r²SCAN+rVV10 gives Ba2Sr4N3H3 [C2/m] a volume of the conventional unit cell of 497.3 Å³ and a number of atoms in the cell of 24. DFT-PBEsol predicts that Ti<sub>2</sub>NiCd<sub>5</sub> [#139] has a cell volume V of 279.2 Å³ and a number of formula units Z of 2. DFT-r2SCAN gives LiFeMoO<sub>4</sub>Cl [#11] a unit cell volume (16 atoms) of 241.6 Å³. r²SCAN+rVV10 predicts that GeTaSe4 [Cmc21] has a conventional cell volume (24 atoms) of 549.4 Å³ and a volume per atom of 22.89 Å³.